First-principles data

Task: estimate the r2SCAN with spin-orbit coupling result for AgNb2Te4 in Pm.
Answer: Fermi-surface-averaged spin splitting in r²SCAN 29 meV